DFT results

CaO6Br2 in C2/c by SevenNet-0 (machine-learned potential) (remark: without LO-TO splitting) => top zone-centre optical mode 774 cm⁻¹
LiRuIn2 in Fm-3m by WC (remark: without LO-TO splitting) => top zone-centre optical mode 350 cm⁻¹